MgBePb2P4 (space group I-4) was studied in r²SCAN, where its unit cell volume (16 atoms) equals 376.1 Å³.
Within MACE-MPA-0+D3(BJ) (machine-learned potential), Hf₂Se₄I₃Br (space group P1) is found to have a unit cell volume (10 atoms) of 298.6 Å³.
ZrCl₄ (space group P2/c) was studied in r2SCAN+D3(BJ), where its unit cell volume equals 272.8 Å³, its number of formula units Z equals 2 and its volume per atom equals 27.28 Å³.
BaSrZr₂O₆ (space group P4/mmm) was studied in rigid-ion Morse (force field), where its unit cell volume (10 atoms) equals 145.8 Å³ and its volume per atom equals 14.58 Å³.
Pd₂AuZn (space group I4/mmm) was studied in r²SCAN, where its unit cell volume equals 121.8 Å³ and its number of formula units Z equals 2.
Within r²SCAN, RuIr3 (space group P4/mmm) is found to have a unit cell volume of 56.11 Å³ and a number of formula units Z of 1.
V₅MnRu₆ (space group Cmmm) was studied in GGA-PBEsol (remark: not the ground state), where its unit cell volume equals 314.5 Å³ and its number of atoms in the cell equals 24.
Cs₂SiSe₃ (space group C2/m) was studied in GGA-PBEsol, where its unit cell volume (24 atoms) equals 868.3 Å³.
BaAg₂Ge₃ (space group P6/mmm) was studied in optB88-vdW, where its unit cell volume equals 137.3 Å³ and its number of formula units Z equals 1.
Within r2SCAN+rVV10, Ge₃Sb₄Te₃ (space group R3m) is found to have a unit cell volume (hexagonal axes, 30 atoms) of 870.9 Å³.
Within r²SCAN, AuZn₆Ga₂ (space group Immm) is found to have a unit cell volume of 315.0 Å³ and a number of formula units Z of 2.
Within PET-MAD-S 1.6 (machine-learned potential), InSb (space group P4/mmm) is found to have a unit cell volume (2 atoms) of 57.23 Å³ and a volume per atom of 28.62 Å³.